At the r²SCAN with HSE06 band edges level, an aluminum-on-beryllium substitution (Al_Be) in Sn2ZnBeAs4 (I-4) (defect formation energy minimized over growth conditions) shows a formation energy with Fermi level at valence band top (charge +1) of -0.33 eV and a formation energy with Fermi level at valence band top (charge 0) of 0.82 eV.